{"formula": "Al3 Ga1 N4", "sg": "Cm", "xc": "r²SCAN", "specific heat capacity at 300 K [kJ/(kg K)]": 0.609}